Task: estimate the AMSET without the carriers' screening of phonons (r2SCAN's bands fitted to HSE06's, with spin-orbit coupling) result for AlCdSbSe (R3m).
Answer: relative contribution of polar optical phonons to hole scattering in the pure crystal at 900 K 90 %, AMSET p-type PF_best/PF_worst at 900 K and the optimal doping for the best axis 6.3, (S²σ)_max for hole doping along the highest-PF axis (AMSET, T = 900 K) 15.3 μW/(cm K²), AMSET-predicted p-type electrical conductivity at a carrier density of 10¹⁹ cm⁻³ and T = 900 K 37 S/cm and hole mobility at p = 10¹⁹ cm⁻³ and 900 K (AMSET) 23 cm²/Vs

Q: What does AMSET without the carriers' screening of phonons (r2SCAN's bands fitted to HSE06's, with spin-orbit coupling) give for OTeZr (P4/nmm)?
A: The relative contribution of polar optical phonons to hole scattering in the pure crystal at 900 K is 87 %, the AMSET p-type PF_best/PF_worst at 900 K and the optimal doping for the best axis is 10.8, the (S²σ)_max for hole doping along the highest-PF axis (AMSET, T = 900 K) is 47.3 μW/(cm K²), the AMSET-predicted p-type electrical conductivity at a carrier density of 10¹⁹ cm⁻³ and T = 900 K is 25 S/cm and the hole mobility at p = 10¹⁹ cm⁻³ and 900 K (AMSET) is 16 cm²/Vs.